Computed values

We ran r²SCAN on CuGe2P3 (Imm2) and found that its volume per atom is 19.1 A^3/atom.
We ran r²SCAN+U shifted to the HSE06 gap on Ac2NiCoO6 (R-3) and found that its calculated absorption onset relative to the band gap is 1.02 eV, its optical absorption edge at 10 μm⁻¹ (direct transitions only) is 1.78 eV, its direct-transition absorption coefficient α(589 nm) is 47 per μm and its ideal solar cell efficiency for a 0.5 μm thick absorber with direct absorption only is 8.4 %.
When NaTi2I6 (C2) is calculated with HSE06, the largest absolute integrated magnetization in any Ti atomic sphere is 1.65 μB.
We ran r²SCAN on ThCo2P2 (P4/nmm) and found that its minimum cobalt–phosphorus bond distance d_min is 2.24 Å and its minimum thorium–cobalt bond distance d_min is 3.02 Å.
We ran r²SCAN on Co3GaSn5 (C2/m) and found that its volume per atom is 20.6 A^3/atom.
When n-type carriers in Ba5Bi2O2 (C2/m) is calculated with HSE06 + SOC, the Seebeck coefficient S at T = 900 K and doping concentration 1e+18 cm⁻³ is -630 μV/K, the Seebeck coefficient S at T = 900 K and doping concentration 1e+19 cm⁻³ is -481 μV/K, the Seebeck coefficient S at T = 900 K and doping concentration 1e+20 cm⁻³ is -288 μV/K and the Seebeck coefficient S at T = 900 K and doping concentration 1e+21 cm⁻³ is -123 μV/K.
We ran r²SCAN shifted to the HSE06 gap on BiGaIr2S6 (P21/m) and found that its calculated absorption onset relative to the band gap is 0.36 eV, its optical absorption edge at 10 μm⁻¹ (direct transitions only) is 2.38 eV, its direct-transition absorption coefficient α(589 nm) is 2.5 per μm and its ideal solar cell efficiency for a 0.5 μm thick absorber with direct absorption only is 17.7 %.
We ran r²SCAN on PtO (P42/mmc) and found that its average atomic basin volume of platinum from Bader analysis is 16.9 Å3 and its average atomic basin volume of oxygen from Bader analysis is 8.8 Å3.
We ran r²SCAN+U on BaMgCoF6 (C2/c) and found that its formation enthalpy is -3.45 eV per atom.
When R-3m PdCoO2(0001) on I41/amd MoB(001), fit 2 is calculated with r²SCAN+rVV10, the W_sep is 5.22 J/m2, the minimum atom–atom distance between film and substrate is 2.01 Å and the contact potential difference Φ(PdCoO2) − Φ(MoB) is 0.0635 eV.
When Cs2ZnHfS4 (Fddd) is calculated with r²SCAN+rVV10, the mean net atomic charge of Cs from Bader analysis is 0.83 e, the mean net atomic charge of Zn from Bader analysis is 0.85 e, the mean net atomic charge of Hf from Bader analysis is 2.04 e and the mean net atomic charge of S from Bader analysis is -1.14 e.
When Ti2Te2P (R-3m) is calculated with r²SCAN+D3(BJ), the formation enthalpy is -1.05 eV per atom.
When Fe7Co (P2/m) is calculated with r²SCAN, the magnetic polarization J is 2.54 T and the spin polarisation at the Fermi level is -60 %.
We ran r²SCAN with HSE06 band edges on a zinc-on-sulfur antisite defect in Zn3P2S8 (P-4n2) (site 8i at 0.02 0.75 0.86) and found that its zero-phonon line (ZPL) for hole capture at q = 0 is 2.15 eV, its structural relaxation energy after a defect of charge 0 captures a hole is 1.39 eV, its vertical emission energy for radiative hole capture by the 0 state is 0.76 eV and its spectral width of the emission at T = 300 K (h⁺ capture, initial q = 0) is 0.64 eV.
When the (010) face of CoPdNi3 (Cm) (3.8 Å film) is calculated with PBEsol+DMFT, the largest screened d-shell local moment in the paramagnetic phase is 1.817 μB and the maximum instantaneous local moment of a d shell is 1.957 μB.
We ran r²SCAN+U on NaUF5·H2O (P21/c) and found that its U 6d orbital occupancy per atom is 1.1, its occupied U 6d band center relative to the valence band maximum is -5.49 eV, its U 5f orbital occupancy per atom is 2.5, its occupied U 5f band center relative to the valence band maximum is -0.93 eV, its O 2p orbital occupancy per atom is 5.0 and its occupied O 2p band center relative to the valence band maximum is -4.49 eV.
We ran r²SCAN+rVV10 on AcNpN2I (P21/m) and found that its mean net atomic charge of Ac from Bader analysis is 2.01 e, its mean net atomic charge of Np from Bader analysis is 2.01 e, its mean net atomic charge of N from Bader analysis is -1.62 e and its mean net atomic charge of I from Bader analysis is -0.77 e.
When CdAs2 (I4122) is calculated with PET-OMAD-S (machine-learned potential), the mean phonon thermal conductivity κph at a temperature of 300 K is 2.357 W/m·K, the lattice contribution to the thermal conductivity normal to the c axis at 300 K is 1.723 W/m·K, the c-axis phonon thermal conductivity κph at T = 300 K is 3.624 W/m·K and the average κL at 300 K (isotopically pure) is 2.368 W/m·K.
When La4CuGa (P21/m) is calculated with r²SCAN, the minimum lanthanum–copper bond distance d_min is 2.78 Å and the minimum lanthanum–gallium bond distance d_min is 3.17 Å.
We ran r²SCAN on Ni6Ge2H (Fm-3m) and found that its electronic DOS at the Fermi energy is 0.36 per eV per atom.
We ran r²SCAN+U shifted to the HSE06 gap on Ca6Co5O15 (C2) and found that its calculated absorption onset relative to the band gap is 0.05 eV, its optical absorption edge at 10 μm⁻¹ (direct transitions only) is 3.25 eV, its direct-transition absorption coefficient α(589 nm) is 0.00 per μm and its ideal solar cell efficiency for a 0.5 μm thick absorber with direct absorption only is 9.5 %.
We ran r²SCAN+rVV10 on In3Te (R-3m) and found that its zz component of the Te electric-field-gradient tensor in its principal axis system is 9.50 ×10²¹ V/m² and its Te quadrupolar asymmetry parameter ηQ is 0.00.
We ran r²SCAN on the (110) face of Y2MgCu2 (P4/mbm) (terminated by 2 Mg, with Y beneath and, on the other side, Y-terminated, with Cu beneath) and found that its avg. surface energy γs is 1.21 J/m2 and its average of the principal surface stresses (mean of both faces, tension positive) is 0.3 N/m.
We ran HSE06 + SOC on hole carriers in TiSnF6 (C2/c) and found that its Seebeck coefficient S at T = 600 K and doping concentration 1e+18 cm⁻³ is 724 μV/K, its Seebeck coefficient S at T = 600 K and doping concentration 1e+19 cm⁻³ is 525 μV/K, its Seebeck coefficient S at T = 600 K and doping concentration 1e+20 cm⁻³ is 329 μV/K and its Seebeck coefficient S at T = 600 K and doping concentration 1e+21 cm⁻³ is 143 μV/K.